First-principles data

Calculations on Nb4RuP (I422) with r2SCAN meta-GGA yield a calculated energy gap of 0.0 eV.
With r2SCAN meta-GGA, we obtain for Hf$_6$OsAl$_2$ intermetallic (P$\bar{6}$2m, No. 189) an E$_{form}$ of -0.4 eV atom⁻¹.
Calculations on double perovskite VLa$_2$LiO$_6$ with DFT (PBE) yield a density of 6.26 g/cc, an energy above the lowest-energy combination of other phases of 134 meV/atom and an atomization energy per atom of 6.29 eV atom⁻¹.
With r2SCAN+U, we obtain for the lithium nickel fluoride LiNi$_2$F$_6$ (P312, No. 149) a net spin moment of 0.6 μB per atom.
With r2SCAN+rVV10, we obtain for the barium zirconium titanium sulfide Ba$_2$ZrTiS$_6$ (I4/m, No. 87) a minimum optical vibrational frequency of -77 cm⁻¹ and a highest zone-centre vibrational frequency including the LO shift of 433 cm⁻¹.
Calculations on the rubidium iron chloride Rb$_4$Fe$_3$Cl$_{12}$ (R$\bar{3}$m, No. 166) with r2SCAN+U+rVV10 yield a density of 3.25 g/cc and an energy above the lowest-energy combination of other phases of -3 meV/atom.
Calculations on AlBP2 (P-4m2) with PET-OMAD-S (machine-learned potential) yield a bulk modulus K of 111 GPa.
Calculations on CsGaGe2O6 (C222_1) with r2SCAN meta-GGA yield a density of 4.12 g/cc and an atomization energy per atom of 4.76 eV atom⁻¹.
Calculations on Pt2CuGa (P4/mmm) with r2SCAN meta-GGA yield a V/N of 14 A^3/atom.
With DFT (PBE), we obtain for D019 Co3Pt (P63/mmc) an E$_{form}$ of -0.1 eV atom⁻¹.
Calculations on the niobium carbide NbC$_2$ (P6/mmm, No. 191) with r2SCAN meta-GGA yield a calculated energy gap of 0.0 eV.
Calculations on the strontium hydride SrH$_2$ (Fm$\bar{3}$m, No. 225) (temperature: 300, carriers: holes, doping: 19) with r2SCAN meta-GGA yield a hole drift mobility along the second-best axis at room temperature from AMSET of 1257 cm² V⁻¹ s⁻¹, a POP share of the total hole scattering rate at room temperature (pure crystal) of 99 %, a μ$_h$ (p = 10¹⁹ cm⁻³, 300 K, AMSET) of 169 cm² V⁻¹ s⁻¹, an electrical conductivity σ computed with AMSET for 10¹⁹ cm⁻³ hole doping at room temperature of 271 S/cm, a p-type zT_max at room temperature for an assumed κ$_{lat}$ of 0.28 and a DP constant for holes of 0.1 eV.